Simulation summary

formula  space group  system  method  remark  result
TiCuAl  Immm  -  SCAN  doubtful: it includes the strain energy of another functional's geometry  energy of formation -0.36 eV/atom
C12H12B2F4N4O  P21  -  r²SCAN+rVV10 shifted to the HSE06 gap  -  calculated onset above band gap 0.20 eV; onset of direct absorption at 10 per μm 3.07 eV; direct absorption at 589 nm 0.00 per μm
MgRh6In5  Cmmm  -  r2SCAN meta-GGA  -  unscreened plasma energy of free electrons 4.51 eV; least unscreened plasma energy over polarisations 4.41 eV; lowest plasmon 12.50 eV; sunlight absorbed by an opaque piece 46 %; daylight through a 10 nm film 27 %; width of hyperbolic range 0.00 eV
Al4GeTe4  I-4  -  r²SCAN+rVV10  -  volume 29.2 Å³/atom
4H-gallium monoselenide  -  uniaxially strained by -2% along [11-20]  r²SCAN+D3(BJ)  -  energy relative to the unstrained cell 3.076 meV/atom; uniaxial stress, positive in tension -2.044 GPa
Mg3Ti3In2  Amm2  -  HSE06 hybrid DFT  -  energy of formation -0.03 eV/atom
CdI2-type germanium(II) iodide  P-3m1  -  r²SCAN+rVV10  -  electron density of states mass 0.42 m_e; effective density of conduction states at 300 K 6.9e+18 per cm³; distance to the next conduction band 0.39 eV; hole mass 1.1 m_e; hole density of states mass 5.0 m_e; effective density of valence states at 300 K 2.8e+20 per cm³
KLuTe2  R-3m  -  DFT-LDA  -  energy of formation -1.34 eV/atom
Ba6Au2Al  Fmmm  -  r²SCAN+rVV10  metallic, and in good metals electrons carry most of the heat  bulk over shear modulus 1.92; longitudinal sound speed 2.35 km/s; transverse sound speed 1.31 km/s; mean sound speed 1.45 km/s; Debye temperature 125 K; minimum lattice thermal conductivity 0.23 W/(m K)
P21/c LaTaO4(100) on F-43m ZnS(110)  -  -  r²SCAN+rVV10 with HSE06 band edges  -  valence offset (film less substrate) -1.55 eV; conduction offset (film less substrate) 0.04 eV
La3NiAl2O9  P-3m1  -  r²SCAN+U  -  energy of formation -3.25 eV/atom
Na6CeO5  I4mm  -  r2SCAN meta-GGA  -  calculated least direct gap 2.67 eV
CdGaSbS  R3m  Pr_Cd  HSE06 hybrid DFT  4f levels left out  transition level above valence band (+1/0) 0.90 eV; transition level below conduction band (+1/0) 0.01 eV
orthorhombic La3TaO7 (001)/cubic LuNiSb (110) interface  -  -  r²SCAN+rVV10  -  work of separation 1.54 J/m²; shortest distance across 2.02 Å; interface dipole -0.20 eV
CuZnF4  Cmmm  -  r²SCAN+U  -  mean Bader basin volume (Cu) 8.8 Å³; mean Bader basin volume (Zn) 8.7 Å³; mean Bader basin volume (F) 12.6 Å³
CaAg2PdF6  C2/m  -  r²SCAN with spin–orbit coupling  The undoped crystal's own electrons and holes change the coefficient by 10 μV/K or more up to 10¹⁸ per cm³ at 900 K, and the second set's often at heavier doping and lower temperature too. Those values hang on the gap, and on giving electrons and holes the same relaxation time. r2SCAN usually makes a gap too narrow. HSE06 gives these bands a gap of 3.35 eV; The holes are so heavy that they may hop rather than move in bands, which the calculation assumes  undoped Seebeck coefficient with scattering by density of states (900 K) 694 μV/K
HfRhIrZn  F-43m  -  r2SCAN meta-GGA  -  phonon energy below which half of the resistivity at 77 K lies 12 meV
CsRb3Au6S5  P31m  -  r²SCAN+rVV10  -  distance to the next valence band 0.00 eV
CeB2O4Br  P-1  -  r²SCAN+U  -  magnetisation 0.10 T
Ca2SnF8  C2/m  sheared by +0.75% between the [010] and [001] axes  HSE06+BSE  -  binding energy of the lowest direct exciton 1.656 eV; energy of the lowest bright exciton 5.561 eV; refractive index at 589 nm with excitons 1.533
CuGaSeS  I212121  -  r2SCAN meta-GGA  -  shear modulus 35.4 GPa; Young's modulus 92.1 GPa; Poisson ratio 0.30; density 5.04 g/cm³; hydrostatic bulk modulus 77.2 GPa; universal anisotropy index 0.80
YCoO3  Pnma  -  r²SCAN+U  -  mean linear thermal expansion (100 K) 2.0 ppm/K; mean linear thermal expansion (200 K) 4.8 ppm/K; mean linear thermal expansion (300 K) 6.5 ppm/K; mean linear thermal expansion (400 K) 7.3 ppm/K; mean linear thermal expansion (500 K) 7.8 ppm/K; mean linear thermal expansion (700 K) 8.3 ppm/K
brannerite-type zinc metavanadate  -  Si_V  HSE06 hybrid DFT  further charges may be stable  transition level above valence band (+2/+1) 1.30 eV; transition level below conduction band (+2/+1) 2.68 eV; transition level above valence band (+1/0) 1.37 eV; transition level below conduction band (+1/0) 2.62 eV; transition level above valence band (0/-1) 1.41 eV; transition level below conduction band (0/-1) 2.57 eV
V2O5 (divanadium pentoxide)  Cc  hole carriers  HSE06 with spin–orbit coupling  -  Seebeck coefficient at 300 K (doping 1e+18 per cm³) 673 μV/K; Seebeck coefficient at 300 K (doping 1e+19 per cm³) 475 μV/K; Seebeck coefficient at 300 K (doping 1e+20 per cm³) 280 μV/K; Seebeck coefficient at 300 K (doping 1e+21 per cm³) 108 μV/K